Simulation summary

Within r2SCAN+DMFT at 600 K with a fixed double counting, Ca2Fe3RhAs4 [P42/mcm] (double counting: fixed, bands: r2scan, kelvin: 600) is found to have a magnetic-ion character at the poorer band edge in DMFT, set to 0 if gapless or if a wide band determines the gap of 0.00 %.